DFT results

HSE06 hybrid DFT gives BaSrHfS<sub>4</sub> [#107] a calculated band gap of 1.50 eV.
r2SCAN meta-GGA gives Mg<sub>2</sub>RhCu<sub>3</sub> [#166] a bulk modulus of 120 GPa.
r2SCAN meta-GGA predicts that InAl2NSb2 [Cm] has a density of states within about 0.2 eV of the Fermi level of 0.239 states/eV per atom.
r2SCAN meta-GGA predicts that SrYAgSn [#216] has a calculated band gap with spin-orbit coupling of 0.00 eV.
rVV10 predicts that Pb<sub>2</sub>Bi<sub>2</sub>STe<sub>4</sub> [#160] has a volume of 35.0 Å³/atom.
r2SCAN+rVV10 predicts that rhombohedral MoB<sub>2</sub>(10-11) on a rhombohedral GeTe(11-20) substrate has a shortest distance across of 2.18 Å and an interface dipole of -0.06 eV.
GGA-PBEsol predicts that Ti6SnSb2 [P-62m] has a bulk modulus of 122 GPa.
r2SCAN meta-GGA gives La<sub>4</sub>NiRu<sub>2</sub> [#43] a nearest neighbours (La–Ru) of 2.55 Å and a nearest neighbours (La–Ni) of 2.86 Å.